First-principles data

When tetragonal lutetium oxyfluoride in P4/nmm is calculated with HSE06, the unit cell volume is 79.98 Å³ and the number of atoms in the cell is 6.

We ran PBEsol on tetragonal LaTa₂Ge₂C in P4/mmm and found that its unit cell volume is 107.0 Å³ and its number of formula units Z is 1.